Simulation summary

r2SCAN with spin–orbit coupling run on Zn(N3)2 [C2], hole-type charge carriers finished: largest ratio of power factor to scattering time at room temperature with a thermopower of at least 100 μV/K in magnitude = 7.1 ×10¹⁰ W/(m K² s)
HSE06 run on ilmenite-type ZnSiO3 [R-3], substitutional tantalum impurity at the zinc site, 1/8 substitution (remark: doubtful: it includes the strain energy of another functional's geometry) finished: energy of substitution = 2.56 eV
PET-OMat-S (machine-learned potential) run on BaAuAs [P-6m2] finished: atomic volume = 28.5 Å³/atom
r2SCAN with spin–orbit coupling run on Al2CO [R-3m], electrons as charge carriers finished: S at carrier concentration 1e+18 cm⁻³ and T = 900 K = -492 μV/K, S at carrier concentration 1e+19 cm⁻³ and T = 900 K = -298 μV/K, S at carrier concentration 1e+20 cm⁻³ and T = 900 K = -125 μV/K
r2SCAN+rVV10 run on Ba3B2S6 [C2/c], T = 300 K finished: phonon frequency at which cumulative κ_lat reaches 50% of the total = 40 cm-1, phonon frequency at which cumulative κ_lat reaches 90% of the total = 91 cm-1
r2SCAN run on EuNiIO6 [P312] finished: CIELAB lightness L* = 42, a* value = 1, CIELAB b* = -4, CIELAB chroma C* = 4
r2SCAN run on Mg8ZnN6 [P6_3/mcm] finished: calculated bandgap = 1.53 eV
r2SCAN run on In8P3As4Sb [Pm] (remark: doubtful: the gap is so narrow that the bands may be crossed or inverted) finished: calculated bandgap = 0.02 eV